Calculated properties

r²SCAN, intrinsic part, bands filled at 300 K gives CuTe5 (C2/m) a r2SCAN spin Hall conductivity with spin polarization parallel to the spin current of 387 ħ/e S/cm and a r2SCAN SHC of 74 ħ/e S/cm.

r²SCAN, intrinsic part, bands filled at 300 K gives Cu3SbSe4 (I-42m, no. 121) a r2SCAN spin Hall conductivity with spin polarization parallel to the spin current of 25 ħ/e S/cm and a r2SCAN SHC of 9 ħ/e S/cm.

r²SCAN, intrinsic part, bands filled at 300 K predicts that Ta5NbC3 (P31m, no. 157) has a r2SCAN spin Hall conductivity with spin polarization parallel to the spin current of 192 ħ/e S/cm and a r2SCAN SHC of -1102 ħ/e S/cm.